At the GGA-PBE level, Co₄AlFe₃ (#229) shows a unit cell volume (16 atoms) of 185.2 Å³.
At the LDA level, WNBr (#187) shows a volume of the conventional unit cell of 84.04 Å³ and a number of formula units Z of 2.